{"compound": "amorphous Ti78Hf16Zr6 oxide", "method": "r2SCAN with HSE06's shift", "remark": "a learned potential made the glass", "calculated Tauc band gap [eV]": 4.032, "optical constant n at 633 nm": 2.374}
{"compound": "amorphous Al52Hf48 oxynitride with 11% N", "method": "r2SCAN with HSE06's shift", "remark": "a learned potential made the glass", "calculated Tauc band gap [eV]": 4.753, "optical constant n at 633 nm": 1.957}
{"compound": "a-Si32Sb32Te36", "method": "r2SCAN with HSE06's shift", "remark": "a learned potential made the glass; this method failed a lab check: Tauc gap, between like materials", "calculated Tauc band gap [eV]": 0.728}
{"compound": "a-Ge10Te63Se27", "method": "r2SCAN with HSE06's shift", "remark": "a learned potential made the glass; this method failed a lab check: Tauc gap, between like materials", "calculated Tauc band gap [eV]": 0.688}
{"compound": "a-Si0.79Al0.21O0.55N0.897", "method": "r2SCAN with HSE06's shift", "remark": "a learned potential made the glass", "calculated Tauc band gap [eV]": 4.956, "optical constant n at 633 nm": 1.854}
{"compound": "amorphous Si64Ge36 oxide", "method": "r2SCAN with HSE06's shift", "remark": "a learned potential made the glass", "calculated Tauc band gap [eV]": 5.83, "optical constant n at 633 nm": 1.523}
{"compound": "amorphous Al54Zr20Sr16Y10 oxynitride with 44% N", "method": "r2SCAN with HSE06's shift", "remark": "a learned potential made the glass", "calculated Tauc band gap [eV]": 3.614, "optical constant n at 633 nm": 2.073}
{"compound": "a-(Al2O3)0.65(Y2O3)0.35", "method": "r2SCAN with HSE06's shift", "remark": "a learned potential made the glass", "calculated Tauc band gap [eV]": 5.756, "optical constant n at 633 nm": 1.787}
{"compound": "a-(ZrO2)0.58(BaO)0.33(SiO2)0.09", "method": "r2SCAN with HSE06's shift", "remark": "a learned potential made the glass", "calculated Tauc band gap [eV]": 5.222, "optical constant n at 633 nm": 1.961}
{"compound": "amorphous Si68Al19Zr13 oxide", "method": "r2SCAN with HSE06's shift", "remark": "a learned potential made the glass", "calculated Tauc band gap [eV]": 6.070, "optical constant n at 633 nm": 1.548}
{"compound": "amorphous Ti76Ta9Hf8Zr7 oxide", "method": "r2SCAN with HSE06's shift", "remark": "a learned potential made the glass", "calculated Tauc band gap [eV]": 4.11, "optical constant n at 633 nm": 2.325}
{"compound": "a-Ge31Se69", "method": "r2SCAN with HSE06's shift", "remark": "a learned potential made the glass; this method failed a lab check: Tauc gap, between like materials", "calculated Tauc band gap [eV]": 1.56}